With PBEsol, we obtain for CsNbCl6 (space group R-3m) a cell volume V (hexagonal axes) of 758.1 Å³ and a number of formula units Z of 3.
With r2SCAN, we obtain for YF3 (space group Cmcm) a cell volume V (16 atoms) of 191.4 Å³.
With r2SCAN, we obtain for Sr4Pt5 (space group Cmce) a cell volume V of 900.4 Å³ and a number of formula units Z of 4.
With r2SCAN, we obtain for YCoIn2 (space group Cmcm) a cell volume V of 327.8 Å³, a number of atoms in the cell of 16 and a volume per atom of 20.49 Å³.
Calculations on SnB2ZrO6 (space group R-3) with MACE-MPA-0 (machine-learned potential) yield a cell volume V (hexagonal axes, 30 atoms) of 378.4 Å³ and a volume per atom of 12.61 Å³.
With PET-OMat-S (machine-learned potential), we obtain for PdNiP (space group P-62m) a cell volume V (Z = 3) of 114.2 Å³ and a volume per atom of 12.69 Å³.
With PBEsol, we obtain for U2Pt2Sn (space group P4/mbm) a cell volume V of 211.9 Å³ and a number of formula units Z of 2.
Calculations on MoSi2-type Ti2Pd (space group I4/mmm) with HSE03 yield a cell volume V of 95.37 Å³, a number of formula units Z of 2 and a volume per atom of 15.89 Å³.
With HSE06, we obtain for Ba3Sr (space group Pm-3m) a cell volume V of 264.4 Å³ and a number of formula units Z of 1.
Calculations on zinc-blende AlN with LDA yield a cell volume V of 81.88 Å³, a number of formula units Z of 4 and a volume per atom of 10.24 Å³.
With r2SCAN, we obtain for In8P7N (space group P3m1) a cell volume V of 387.6 Å³, a number of formula units Z of 1 and a volume per atom of 24.22 Å³.
With PET-OMat-S (machine-learned potential), we obtain for VFeP (space group P6_3/mmc) a cell volume V of 67.80 Å³ and a number of atoms in the cell of 6.
Calculations on Ag3Si (space group Cmmm) with LDA yield a cell volume V of 125.6 Å³ and a number of atoms in the cell of 8.
With r2SCAN, we obtain for LaY2RhAl3Si2 (space group Amm2) a cell volume V of 364.7 Å³ and a number of atoms in the cell of 18.
Calculations on ZrTiAs (space group I4/mmm) with LDA yield a cell volume V of 201.4 Å³ and a number of atoms in the cell of 12.
With r2SCAN, we obtain for Ba2CaB6O12 (space group R-3c) a cell volume V (hexagonal axes, 126 atoms) of 1578 Å³.
With r2SCAN, we obtain for ordered In0.5Ga0.5Bi (space group P3m1) a cell volume V (4 atoms) of 141.2 Å³.
With AM05, we obtain for Zr2TeSe (space group P-6m2) a cell volume V of 84.41 Å³ and a number of formula units Z of 1.
With r2SCAN+U, we obtain for Cu2WO4 (space group I4_1/a) a cell volume V (Z = 4) of 538.4 Å³.
Calculations on GeBiSbTe4 (space group I-4m2) with r2SCAN yield a cell volume V of 461.0 Å³, a number of atoms in the cell of 14 and a volume per atom of 32.93 Å³.
With r2SCAN+rVV10, we obtain for C5H4O3N2S2 (space group P-1) a cell volume V of 340.8 Å³ and a number of atoms in the cell of 32.
Calculations on NaSc7V7O28(ClO4) (space group Fmm2) with HSE06 yield a cell volume V (192 atoms) of 2275 Å³.
With PBEsol, we obtain for GaAlP2 (space group Ima2) a cell volume V of 649.6 Å³ and a number of formula units Z of 8.
With PBEsol, we obtain for ordered LuSe0.25S0.75 (space group Pm-3m) a cell volume V of 155.0 Å³ and a number of atoms in the cell of 8.